Computed values

At the r²SCAN+U level, Sr4Fe3MoO12 (space group P4/mmm) shows an energy above hull of 8 meV/atom and a density of 5.55 g/cm³.
According to DFT-r2SCAN, RbNbF₅ (space group C2/c) has an energy above hull of 61 meV/atom, a cohesive energy of 4.91 eV/atom and a density of 3.52 g/cm³.
At the r²SCAN+rVV10 level, Cs2RbYBr6 (space group P21/c) shows an energy above hull of 24 meV/atom, a cohesive energy of 3.68 eV/atom and a density of 3.78 g/cm³.
According to r²SCAN+rVV10, Tl₄InBr₇ (space group C2/m) has an energy above hull of 55 meV/atom, a cohesive energy of 2.80 eV/atom, a density of 6.04 g/cm³ and a formation energy with spin-orbit coupling of -0.874 eV/atom.